Simulation summary

According to HSE06 hybrid DFT, Y2ZrO5 (space group Pnma, No. 62) has a lattice thermal conductivity in its best direction at 300 K by the Boltzmann equation in HSE06 of 7.30 W/(m K).